Calculated properties

With PET-OMAD-S (machine-learned potential), we obtain for Hf1 Pd2 Si2 (space group I4/mmm) a volume of the unit cell (10 atoms) of 153.2 Å³ and a volume per atom of 15.32 Å³.
Calculations on Al4 As1 Au3 Ba1 Sr1 (space group Pmm2) with SevenNet-0 (machine-learned potential) yield a unit-cell volume of 225.0 Å³, a number of atoms in the cell of 10 and a volume per atom of 22.50 Å³.
With r²SCAN, we obtain for Al12 Na10 Ni7 O36 (space group C2) a unit cell volume of 1336 Å³ and a number of formula units Z of 2.
With HSE06, we obtain for YBi(AsO4)2 (space group I-4m2) a unit cell volume of 327.8 Å³ and a number of atoms in the cell of 24.
Calculations on In1 Te4 Y2 (space group P3m1) with vdW-DF-cx yield a unit cell volume (7 atoms) of 230.0 Å³.
With r²SCAN, we obtain for Ag2 Ge1 Si1 Ti2 (space group Pmn2₁) a unit-cell volume (12 atoms) of 194.6 Å³ and a volume per atom of 16.22 Å³.
Calculations on Ba4BiInO8 (space group Cmmm) with r²SCAN yield a volume of the unit cell (Z = 2) of 483.6 Å³ and a volume per atom of 17.27 Å³.
With PBE, we obtain for Ni3 Pr6 Sn14 (space group Pmm2) a volume of the unit cell of 584.2 Å³ and a number of formula units Z of 1.
With r²SCAN, we obtain for Zn1 Zr1 (space group P4/nmm) a unit cell volume of 74.29 Å³, a number of atoms in the cell of 4 and a volume per atom of 18.57 Å³.
With r²SCAN, we obtain for Ag1 F4 Li2 (space group P2₁/c) a unit cell volume of 171.2 Å³ and a number of atoms in the cell of 14.
Calculations on Ba1 Rh2 Si9 (space group C2/c) with PBEsol yield a unit cell volume of 819.4 Å³ and a number of formula units Z of 4.
Calculations on Ba2 Ga3 In1 (space group Fmmm) with r²SCAN yield a volume of the unit cell of 1477 Å³ and a number of atoms in the cell of 48.
With r²SCAN+D3, we obtain for Cd1 Cs1 Se3 Sm1 (space group Cmcm) a conventional cell volume (Z = 4) of 767.0 Å³.
Calculations on Ho2PoS2 (space group Immm) with HSE06 yield a volume of the unit cell (Z = 2) of 305.7 Å³.
Calculations on Co1 Ga1 Mn1 Ru1 (space group R3m) with SevenNet-l3i5 (machine-learned potential) yield a cell volume (hexagonal axes, Z = 3) of 152.2 Å³ and a volume per atom of 12.68 Å³.
With r²SCAN+D4, we obtain for GaGeH₃CO₃ (space group R-3) a unit-cell volume (hexagonal axes, 54 atoms) of 637.2 Å³ and a volume per atom of 11.80 Å³.